DFT results

HSE03 run on β-cristobalite SiO2 in I-42d, tetragonal finished: calculated band gap = 7.36 eV; vs measured: SiO2 (quartz, P3121): band gap 9.0 eV (approximate)
HSE06@PBE run on zincblende GaP, under an applied pressure of 1.5 GPa finished: calculated band gap = 2.22 eV; vs measured: GaP (zincblende, F-43m) at ambient pressure: band gap 2.25 eV (indirect)
HSE06@PBE run on CaCN2 in R-3m, rhombohedral finished: calculated band gap = 4.80 eV
hybrid DFT (HSE06) run on GeSi2 in P3m1, trigonal finished: calculated band gap = 1.11 eV